According to SOGGA, TiHfCN [P4mm] has a cell volume V (Z = 2) of 86.04 Å³.
According to GFN1-xTB (tight binding), Al4Ga2PNAs4 [C222] has a unit-cell volume (24 atoms) of 485.2 Å³ and a volume per atom of 20.22 Å³.
According to r2SCAN+rVV10, K4PbI6 [R-3c] has a volume of the unit cell (hexagonal axes, 66 atoms) of 2793 Å³.
According to LAK, CsBa2PBr2 [P-6m2] has a conventional cell volume (Z = 1) of 244.6 Å³ and a volume per atom of 40.76 Å³.
At the GGA-PBEsol level, GaAlNP [Pmm2] shows a unit-cell volume (Z = 1) of 60.30 Å³.
According to r²SCAN, TiVTaC3 [Imm2] has a unit cell volume (12 atoms) of 121.2 Å³.
At the GGA-PBEsol level, WB2 [R-3m] shows a cell volume V (hexagonal axes) of 84.92 Å³, a number of formula units Z of 3 and a volume per atom of 9.436 Å³.
At the r²SCAN level, Co6In5Al [Cmmm] shows a volume of the conventional unit cell (Z = 2) of 347.0 Å³ and a volume per atom of 14.46 Å³.
At the r2SCAN+U level, Ge2MoO6 [I4_1md] shows a unit cell volume of 725.8 Å³ and a number of formula units Z of 8.
According to GGA-PBEsol, In5AsSb4 [I-4m2] has a conventional cell volume of 665.7 Å³ and a number of formula units Z of 2.
According to HSE06+D3, GeSi9 [R3m] has a volume of the unit cell (hexagonal axes) of 593.1 Å³ and a number of formula units Z of 3.
According to r²SCAN, HfVPd14 [P4/mmm] has a unit cell volume of 241.1 Å³ and a number of atoms in the cell of 16.
According to GGA-PBEsol, InGa5NPSb4 [Pmm2] has a cell volume V (Z = 1) of 291.7 Å³.
At the GFN1-xTB (tight binding) level, InGaBAlP4 [Pm] shows a unit-cell volume of 163.0 Å³ and a number of atoms in the cell of 8.
At the r²SCAN level, RaFe2AsP [I4mm] shows a volume of the conventional unit cell of 213.8 Å³, a number of atoms in the cell of 10 and a volume per atom of 21.38 Å³.
According to HSE06, alpha-GeSe has a cell volume of 192.2 Å³ and a number of formula units Z of 4.
According to SevenNet-0 (machine-learned potential), MgV2O4 [I4_1/amd] has a unit cell volume (Z = 4) of 314.0 Å³ and a volume per atom of 11.21 Å³.
According to r²SCAN, NiCr2O6 [P4_2/mnm] has a volume of the conventional unit cell of 165.1 Å³ and a number of formula units Z of 2.
At the r2SCAN+D3(BJ) level, Nb2CS2 [R-3m] shows a conventional cell volume (hexagonal axes) of 236.7 Å³, a number of atoms in the cell of 15 and a volume per atom of 15.78 Å³.
According to r2SCAN+rVV10, Pb2In3PaTe6 [C2/m] has a conventional cell volume of 823.2 Å³ and a number of formula units Z of 2.
According to GGA-PBEsol, TaTi2Al4 [I4/mmm] has a unit cell volume of 223.8 Å³ and a number of atoms in the cell of 14.
According to GFN1-xTB (tight binding), SnGe [P6_3mc] has a volume of the conventional unit cell of 113.2 Å³ and a number of formula units Z of 2.
According to MACE-MPA-0 (machine-learned potential), MgGeZn2O4 [P3m1] has a unit cell volume (Z = 1) of 107.4 Å³.
According to MEAM (force field), CoNi [Fd-3m] has a cell volume (32 atoms) of 352.0 Å³ and a volume per atom of 11.00 Å³.